DFT results

LiLaC₂O₆ (C2/c, #15) | r2SCAN+rVV10 | calculated least direct gap: 5.17 eV
cinnabar-type mercury(II) selenide | HSE06 | calculated least direct gap: 1.84 eV | calculated band gap with spin-orbit coupling: 1.78 eV [experiment: HgSe (F-43m): band gap = 0.0 eV (zero-gap material)]
C₁₆H₁₇N₃O₄ (P-1, #2) | HSE06 | calculated least direct gap: 2.60 eV | calculated band gap with spin-orbit coupling: 2.60 eV
W₂Se₃S (P-6m2, #187) | HSE06+D3 | calculated least direct gap: 1.24 eV | density: 9.60 g/cm³ | energy above competing phases: 9 meV/atom
BaSi(PO4)2 (R-3m) | HSE06 | calculated least direct gap: 6.50 eV | calculated band gap with spin-orbit coupling: 6.49 eV
Ag₅BF₈ (I-4, #82) | r2SCAN | calculated least direct gap: 1.19 eV
LiAl(SeO4)2 (C2/m) | HSE06 | calculated least direct gap: 5.32 eV
YSc₃O₆ (yttrium scandium oxide) (P2₁/m, #11) | HSE06 | calculated least direct gap: 4.27 eV | calculated band gap with spin-orbit coupling: 4.27 eV
FeIF₃ (P2₁/c, #14) | HSE06 | calculated least direct gap: 2.10 eV | calculated band gap with spin-orbit coupling: 1.93 eV
CrGdOSe₂ (C2/m, #12) | HSE06 | calculated least direct gap: 1.09 eV
Er2SeS2 (Immm) | HSE06+D3 (remark: 4f levels left out) | calculated least direct gap: 3.07 eV | calculated band gap with spin-orbit coupling: 2.47 eV
BaSr₃Ge₂ (barium strontium germanide) (Pmc2₁, #26) | HSE06 | calculated least direct gap: 0.52 eV | calculated band gap with spin-orbit coupling: 0.52 eV
Fr₂KV₃F₁₂ (francium potassium vanadium fluoride) (R-3, #148) | HSE06 | calculated least direct gap: 3.33 eV | calculated band gap with spin-orbit coupling: 3.33 eV
NaPuMoO4(SO4) (I-4) | r2SCAN+U | calculated least direct gap: 1.34 eV | calculated band gap with spin-orbit coupling: 1.22 eV
Li₂MnPuSe₄ (lithium manganese plutonium selenide) (P2/m, #10) | HSE06 | calculated least direct gap: 0.28 eV
Ga₂GeSe (I-42d, #122) | HSE06 | calculated least direct gap: 1.20 eV
CsCuSnF6 (P312) | HSE06 | calculated least direct gap: 2.39 eV | calculated band gap with spin-orbit coupling: 2.34 eV | calculated least direct gap with spin-orbit coupling: 2.34 eV
MnSc₇W₁₂O₄₈ (manganese scandium tungsten oxide) (P1, #1) | PBE0 | calculated least direct gap: 4.09 eV | density: 4.45 g/cm³ | energy above competing phases: 3 meV/atom
CaCuCrS₃ (calcium copper chromium sulfide) (P2₁/m, #11) | HSE06 | calculated least direct gap: 1.45 eV
HgBe₄Se₅ (mercury beryllium selenide) (P2₁, #4) | r2SCAN+rVV10 | calculated least direct gap: 2.39 eV
CoCrPaO6 (P-1) | HSE06 | calculated least direct gap: 2.15 eV | calculated band gap with spin-orbit coupling: 2.06 eV
cobalt(II) pyroarsenate (P1, #1) | HSE06 | calculated least direct gap: 3.76 eV
BaMgPO₄F (P2₁/c, #14) | HSE06 | calculated least direct gap: 6.84 eV
La₃SbN₂ (Pmmn, #59) | r2SCAN | calculated least direct gap: 0.14 eV | calculated band gap with spin-orbit coupling: 0.15 eV
Ru-In compound RuIn₃ (P4₂/mnm, #136), geometry optimized with r2SCAN | DD-RSH-CAM with spin-orbit coupling | calculated least direct gap: 0.91 eV
C₁₄H₁₂Fe₂N₂O₆ (P2₁/c, #14) | HSE06 | calculated least direct gap: 3.57 eV | calculated band gap with spin-orbit coupling: 3.53 eV
Na₃MnCr₂O₆ (sodium manganese chromium oxide) (C2/m, #12) | HSE06 | calculated least direct gap: 2.95 eV
NaAmO₂ (sodium americium oxide) (I4₁/amd, #141) | HSE06 | calculated least direct gap: 2.22 eV
NaTl2Rh3O8 (R3m) | HSE06 | calculated least direct gap: 0.89 eV | calculated band gap with spin-orbit coupling: 0.69 eV | calculated least direct gap with spin-orbit coupling: 0.90 eV
BiCrS₃ (bismuth chromium sulfide) (P2₁/m, #11) | HSE06 | calculated least direct gap: 1.17 eV | calculated band gap with spin-orbit coupling: 1.02 eV
CsCeTe₂ (cesium cerium telluride) (R-3m, #166) | HSE06 | calculated least direct gap: 2.34 eV
SnTa₂O₆ (tin tantalum oxide) (P2/c, #13) | HSE06 | calculated least direct gap: 3.23 eV | calculated band gap with spin-orbit coupling: 3.08 eV